We ran r2SCAN+D3(BJ) on C2H8FN4O4P (Cc, #9) (at a pressure of 1.5 GPa) and found that its theoretical E_gap is 5.53 eV.
When rubidium dichromate (P-1, #2) is calculated with r2SCAN shifted to the HSE06 gap, the direct absorption edge (α = 1 μm⁻¹) is 4.23 eV, the theoretical absorption onset relative to the band gap is 0.03 eV, the direct absorption edge (α = 10 μm⁻¹) is 4.38 eV, the absorption coefficient at 589 nm from direct transitions is 0.00 per μm and the maximum theoretical PV efficiency for a 0.5-micrometer-thick absorber (direct absorption only) is 0.0 %.